Formula, Space group, Theory, Mean high-frequency relative permittivity, Zero-frequency electronic refractive index (directional average)
Mg3PbSeTe3, P3m1, DFT-PBEsol, 6.696, 2.588
MoAl2SrBa2O9, P-3m1, r²SCAN+D3(BJ)-ATM, 4.677, 2.163